DFT results

Compound, Symmetry, Theory, Result
SbBO3, Cc, r2SCAN+rVV10, electron effective mass parallel to the layers 2.2 m_0; electron effective mass m_n* (density of states) 2.6 m_0; N_c at room temperature 1.1e+20 cm^-3; energy separation to the next conduction band 0.96 eV; m_h* 1.3 m_0; intralayer hole effective mass 1.5 m_0
YCrCl6, C2, r2SCAN+U+rVV10, electron effective mass parallel to the layers 6.8 m_0; electron effective mass m_n* (density of states) 4.7 m_0; N_c at room temperature 2.5e+20 cm^-3; CB1–CB2 separation within the CBM spin channel 0.05 eV; energy of the opposite-spin conduction band minimum above the CBM 1.15 eV; m_h* 3.6 m_0
ZrGeSe3S, Cmc21, r2SCAN+rVV10, electron effective mass parallel to the layers 0.54 m_0; electron effective mass m_n* (density of states) 1.1 m_0; N_c at room temperature 3.1e+19 cm^-3; energy separation to the next conduction band 0.00 eV; m_h* 0.58 m_0; intralayer hole effective mass 0.49 m_0
thallium carbonate, C2/m, r2SCAN+rVV10, electron effective mass parallel to the layers 0.47 m_0; electron effective mass m_n* (density of states) 0.98 m_0; N_c at room temperature 2.4e+19 cm^-3; energy separation to the next conduction band 0.93 eV; m_h* 1.3 m_0; intralayer hole effective mass 1.0 m_0
barium tetrafluorostannate, Cmcm, DFT (r2SCAN), electron effective mass parallel to the layers 1.0 m_0; electron effective mass m_n* (density of states) 3.9 m_0; N_c at room temperature 1.9e+20 cm^-3; energy separation to the next conduction band 1.75 eV; m_h* 2.5 m_0; intralayer hole effective mass 1.7 m_0